With r²SCAN, we obtain for orthorhombic Ni2RuPt3 [Cmmm] a states at Fermi level with spin-orbit coupling of 1.11 per eV per atom and a cohesive energy with spin-orbit coupling of 5.16 eV/atom.

With r²SCAN+rVV10, we obtain for monoclinic LiTlMgBr4 [P21/m] a formation energy of -1.43 eV/atom.

Calculations on Sc3InO2 [Pmmn] with r²SCAN yield an interband ε2 (3 eV) of 9.6 and an interband ε2 (5 eV) of 5.4.

With r²SCAN, we obtain for HfTiPd [P4/nmm] an absorption of a small sphere in water (400 to 700 nm) of 15 μm²/μm³ and an absorption of a small sphere in water (700 to 1350 nm) of 4.0 μm²/μm³.

With r²SCAN, we obtain for CaTiAs2 [R-3m] a states at the Fermi level per eV per atom of its element (Ca 3d) of 0.11, a states at the Fermi level per eV per atom of its element (Ti 3d) of 0.43, a states at the Fermi level per eV per atom of its element (As 4s) of 0.002 and a states at the Fermi level per eV per atom of its element (As 4p) of 0.12.

With r²SCAN, we obtain for triclinic RbTeOF5 [P1] a magnetic moment of 0.00 μB/atom.

Calculations on melt-quenched amorphous Ge0.27Te0.73 with r²SCAN+rVV10 (remark: a learned potential made the glass; this method failed its lab check; its conductivities tend to be low) yield a Allen-Feldman thermal conductivity (100 K) of 0.121 W/(m K), a Allen-Feldman thermal conductivity (150 K) of 0.125 W/(m K), a Allen-Feldman thermal conductivity (200 K) of 0.126 W/(m K), a Allen-Feldman thermal conductivity (250 K) of 0.127 W/(m K), a Allen-Feldman thermal conductivity (400 K) of 0.128 W/(m K) and a Allen-Feldman thermal conductivity (500 K) of 0.128 W/(m K).

Calculations on tetragonal Sr4CaCd [P4/mmm] with HSEsol yield a bulk modulus of 16 GPa.